Simulation summary

GdTi4Fe5 (P4/mmm) (transition: Curie) was studied in r2SCAN, where its magnetic energy difference E_disordered − E_ordered equals 88 meV per spin, its fraction of the local moment magnitude retained in the spin-disordered state equals 94 % and its pressure change ΔP induced by magnetic disorder equals -1.4 GPa.